F-43m NbFeSb(110) on F-43m ZrCoBi(110); r2SCAN+rVV10 with HSE06 band edges; valence offset (film less substrate): 0.0696 eV; conduction offset (film less substrate): 0.0300 eV
Sn1 Y2 Zn3 [Fmmm, no. 69]; DFT-r2SCAN; states at the Fermi level per eV per atom of its element (Y 4d): 1.17; states at the Fermi level per eV per atom of its element (Zn 3d): 0.013; states at the Fermi level per eV per atom of its element (Sn 5s): 0.008; states at the Fermi level per eV per atom of its element (Sn 5p): 0.13